According to HSE06 hybrid DFT, tetragonal Y$_2$RuAl (space group P4/mmm) has a bulk modulus of 86 GPa.

At the r²SCAN+rVV10 level, C6H4BCl3N2Se (space group C2/m) shows a bulk modulus of 13 GPa.

At the r²SCAN+rVV10 level, orthorhombic PrLuSe$_3$ (space group Pnma) shows a bulk modulus of 65 GPa.

At the r2SCAN meta-GGA level, cubic TiFeCoGe (space group F$\bar{4}$3m) shows a bulk modulus of 183 GPa.